Compound; Space group; Method; Remark; Result
LaPdZn3; P63/mmc; r2SCAN meta-GGA; -; "volume of the unit cell 194.3 Å³; number of atoms in the cell 10"
orthorhombic Mo2C; -; HSE06 hybrid DFT; -; "conventional cell volume 146.0 Å³; number of atoms in the cell 12"
rhombohedral AlNi2Cu2; R-3m; PET-OMat-S (machine-learned potential); -; unit cell volume (hexagonal axes, 15 atoms) 177.9 Å³
rhombohedral RuCo3Si4; R3; SevenNet-0 (machine-learned potential); -; "unit cell volume (hexagonal axes, 24 atoms) 275.0 Å³; volume per atom 11.46 Å³"
tetragonal CaSb2S2F4; I4/mmm; r2SCAN meta-GGA; -; "volume of the conventional unit cell 283.1 Å³; number of atoms in the cell 18"
Y2Sc2O; P4/mmm; rev-vdW-DF2; -; conventional cell volume (5 atoms) 106.0 Å³
tetragonal CrPt6In; P4/mmm; r2SCAN meta-GGA; -; cell volume (Z = 1) 124.0 Å³
CrTiNbO6; P42nm; r2SCAN+U; -; "volume of the conventional unit cell 193.1 Å³; number of atoms in the cell 18"
monoclinic Sr2Pb3GeSb3As; Cm; DFT (PBEsol); -; "volume of the conventional unit cell 618.8 Å³; number of formula units Z 2"
hexagonal Pt3Cd; P-6m2; r2SCAN meta-GGA; -; "unit cell volume (Z = 1) 64.23 Å³; volume per atom 16.06 Å³"
TaW3; Fm-3m; r2SCAN meta-GGA; -; cell volume V (16 atoms) 261.0 Å³
NiCuP4; P2/m; r2SCAN meta-GGA; -; "volume of the unit cell 87.06 Å³; number of atoms in the cell 6"
In3AlSb4; Cm; DFT (PBE); -; "volume of the conventional unit cell 556.7 Å³; number of atoms in the cell 16"
Cs4SnGeCl12; R-3m; r2SCAN+D3(BJ)-ATM; -; "conventional cell volume (hexagonal axes) 1640 Å³; number of atoms in the cell 54"
rhombohedral Mg3MnCo8; R3m; r2SCAN meta-GGA; -; cell volume V (hexagonal axes, 36 atoms) 467.6 Å³
La2AlSi2; Immm; DFT (PBEsol); -; "unit cell volume 226.9 Å³; number of atoms in the cell 10"
orthorhombic MoIrPt7; Fmm2; DFT-LDA; -; unit cell volume (36 atoms) 526.7 Å³
MoPt9Sn2; P4/mmm; r2SCAN meta-GGA; -; "cell volume V 192.1 Å³; number of atoms in the cell 12"
rutile NbO2; -; r2SCAN meta-GGA; -; volume of the conventional unit cell (Z = 2) 70.63 Å³
cubic Sr2CoTaO6; Fm-3m; r2SCAN+U; -; volume of the conventional unit cell (40 atoms) 469.6 Å³
orthorhombic BiSBr; Pnma; r2SCAN+rVV10; -; "cell volume 349.8 Å³; number of formula units Z 4"
trigonal Al2Cu; P-3m1; EAM (force field); doubtful: it relaxed to a cell whose proportions differ from the given one's by over 8%; conventional cell volume (3 atoms) 41.34 Å³
rhombohedral InGaS3; R3c; SevenNet-l3i5+D3(BJ) (machine-learned potential); -; volume of the unit cell (hexagonal axes, 30 atoms) 608.8 Å³
Mg3ZnO4; Pmm2; rigid-ion Morse (force field); -; "unit cell volume 89.27 Å³; number of formula units Z 1; volume per atom 11.16 Å³"
BO2N; Pmm2; DFT (PBE); -; "cell volume V (4 atoms) 38.09 Å³; volume per atom 9.522 Å³"
Co2Ni3Al2; C2/m; PET-OMat-S (machine-learned potential); -; "unit cell volume 160.4 Å³; number of atoms in the cell 14"
wurtzite GaN; P63mc; r2SCAN+rVV10; -; cell volume V (Z = 2) 45.20 Å³
cubic HfAgCuAl; F-43m; MS1; -; "volume of the unit cell 256.3 Å³; number of formula units Z 4"
monoclinic MgAg2SnSe3Te; Cm; DFT (PBEsol); -; "volume of the conventional unit cell 450.0 Å³; number of atoms in the cell 16"
KYGeSe3; P21/m; r2SCAN+rVV10; -; "conventional cell volume 348.5 Å³; number of formula units Z 2; volume per atom 29.04 Å³"
tetragonal Ti4NiIr3; I4/mmm; r2SCAN meta-GGA; -; "unit cell volume 232.5 Å³; number of atoms in the cell 16"
rhombohedral Pb2HgNpO6; R3; r2SCAN meta-GGA; -; "unit cell volume (hexagonal axes) 472.5 Å³; number of formula units Z 3"